| crystal | symmetry | method | result |
|---|---|---|---|
| rocksalt MgTe | - | PET-MAD-S 1.6 (machine-learned potential) | volume of the unit cell (Z = 4) 211.0 Å³; volume per atom 26.37 Å³ |
| Ag6Cu | C2/m | GFN1-xTB (tight binding) | volume of the unit cell (14 atoms) 255.7 Å³ |